{"formula": "C10H6N2S3", "sg": "No. 4", "xc": "HSE06 hybrid DFT", "calculated bandgap energy [eV]": 2.62}
{"formula": "YScO3", "sg": "Pnma", "case": "(001) surface", "xc": "r2SCAN meta-GGA", "surface energy per unit area [J m⁻²]": 1.50}
{"formula": "Sr4Ca5 intermetallic", "sg": "No. 139", "case": "(101) facet, terminated by SrCa2 over Sr2Ca", "xc": "r2SCAN meta-GGA", "displacement of surface strontium atoms away from the middle of the slab [angstrom]": 0.03, "displacement of surface calcium atoms away from the middle of the slab [angstrom]": -0.23}
{"formula": "PdGeO4", "sg": "No. 12", "xc": "r²SCAN+rVV10", "B/G": 1.52, "v_l [km s⁻¹]": 5.19, "shear sound velocity [km s⁻¹]": 3.07, "mean sound speed [km s⁻¹]": 3.40, "Debye temperature [K]": 455, "minimum lattice thermal conductivity κ_min [W/mK]": 1.3}
{"formula": "ZnPdTeO6", "sg": "No. 163", "xc": "r2SCAN meta-GGA", "high-frequency dielectric constant": 5.87, "ionic permittivity": 7.39, "refractive index n": 2.42, "birefringence magnitude": 0.486, "normal-incidence reflectivity from ε_∞": 0.173, "electronic polarizability [Å³ per formula unit]": 14.8}
{"formula": "Pt8Si2B", "sg": "No. 12", "xc": "r2SCAN meta-GGA", "real part of the dielectric constant at a wavelength of 633 nm": -6.0, "imaginary part of the dielectric constant at a wavelength of 633 nm": 23}
{"formula": "Zr3PtPdNiAl3", "sg": "No. 189", "xc": "TPSS", "remark": "doubtful: it includes the strain energy of another functional's geometry", "ΔE relative to the P-6 configuration [meV atom⁻¹]": -1.758}
{"formula": "monolayer GeS on Sb(0001)", "xc": "r²SCAN+rVV10 with HSE06 band edges", "remark": "this method failed a lab check: a barrier's change between two contacts, against spectra", "barrier height Φ_Bn [eV]": 1.14, "barrier height Φ_Bp [eV]": 1.26}
{"formula": "RbU2O5F", "sg": "No. 123", "xc": "r²SCAN+U", "electron band mass [m₀]": 3.10}
{"formula": "Sr2LaSbO6", "sg": "No. 14", "xc": "GW (G0W0@r²SCAN)", "calculated direct band gap [eV]": 6.35, "quasiparticle weight at the valence band maximum": 0.77, "renormalisation factor Z at the conduction-band minimum": 0.83, "calculated SOC-corrected band gap [eV]": 6.17, "calculated min. direct gap (incl. SOC) [eV]": 6.36}
{"formula": "Y4Ni2GaGe4 (yttrium nickel gallium germanide)", "sg": "No. 12", "xc": "r2SCAN meta-GGA", "V_zz(Ni) [×10²¹ V/m²]": -2.48, "quadrupole asymmetry parameter for nickel": 0.59, "Ni quadrupolar coupling magnitude [MHz]": 9.72, "highest-frequency Ni NQR line [MHz]": 5.13, "V_zz(Ga) [×10²¹ V/m²]": -6.12, "quadrupole asymmetry parameter for gallium": 0.48}
{"formula": "Fr2NiI4 (francium nickel iodide)", "sg": "No. 11", "xc": "r²SCAN+U+rVV10", "formation energy from the elements [eV per atom]": -1.10}